DFT results

Crystal & Symmetry & Functional & Remark & Net moment per formula unit [μB] \\
\hline
TaRuCoAl & Pmmm & SOGGA & another spin order may be lower & 0.68 \\
Li$_6$LaCeBi$_4$ & C2/m & HISS & another spin order may be lower & 1.00 \\
LiSc$_2$SbO$_6$ & Pmn2$_1$ & PBEsol & - & 0.00 \\
RbCuF$_4$ & I4/mcm & PBE & - & 0.00 \\
Ta2O3I4 & I41 & r2SCAN & - & 0.00 \\
NaTeF$_5$ & Cm & r2SCAN & - & 0.00 \\
Sc$_5$Ga$_2$Sb$_2$ & Cmce & r2SCAN & the magnetic order is undecided & 0.92 \\
Cs$_2$VO$_2$(AsO$_4$) & P2$_1$/m & r2SCAN & - & 0.00 \\
Heusler LiAg$_2$In & Fm$\bar{3}$m & r2SCAN & - & 0.00 \\
Fe6Pt5Ni & Immm & BEEF-vdW & - & 19.29 \\
FeZn$_7$Ge$_4$O$_{16}$ & P$\bar{1}$ & r2SCAN & another spin order may be lower & 4.06 \\
FeNi$_2$Ge & P4/mmm & r2SCAN & not the ground state & 3.31 \\
TlNi3O6 & Cmcm & r2SCAN & - & 0.00 \\
TiCo$_4$Ge$_3$ & I4/mmm & AM05 & another spin order may be lower & 2.36 \\
BaSrSbVO$_6$ & Pm & PBE & another spin order may be lower & 0.75 \\
CsK$_5$Ru$_2$O$_9$ & Pnma & r2SCAN & - & 0.00 \\
CsTiTa4Ru4Rh2Sb6 & P-3m1 & optB86b-vdW & - & 0.00 \\
GaO & Cmc2$_1$ & r2SCAN+rVV10 & - & 0.00 \\
VSnTe$_4$ & P3m1 & r2SCAN+rVV10 & another spin order may be lower & 1.61 \\
C$_6$H$_{14}$CuN$_4$O$_{12}$ & P$\bar{1}$ & BEEF-vdW & - & 1.00 \\
pyroxmangite (MnSiO$_3$) & - & r2SCAN+U & the magnetic order is undecided & 0.00 \\
C$_{18}$H$_{19}$I$_2$FeN$_6$O$_3$S$_2$ & Cc & LDA+U & another spin order may be lower & 5.00 \\
Mn$_3$Al$_4$ & Immm & PBEsol & other calculations of this phase find no net moment & 6.57 \\
HfCo2Ga & Pm-3m & LDA & - & 0.00 \\